DFT results

[RPA+ on HSE06's orbitals] hafnium zirconate, neutral O-site vacancy (on the site with bonds of Zr 2.03, Hf 2.13, Zr 2.16 Å), ordered ferroelectric, neutral charge state (remark: this method missed its lab check): energy of formation taking half the total energy of an isolated O2 molecule as the reference = 6.79 eV
[r2SCAN meta-GGA] glassy Al28.57Mg14.29O57.14 (at.%), substitutional Nb impurity at the Al site, site-averaged, EF at the VBM, referenced to bcc Nb and fcc Al (remark: the same calculation in HSE06 failed its lab check; a learned potential made the glass): ΔHf of the defect, charge state +2 = -1.65 eV, ΔHf of the defect, charge state +1 = 0.66 eV, ΔHf of the defect, charge state 0 = 3.79 eV, ΔHf of the defect, charge state -1 = 7.67 eV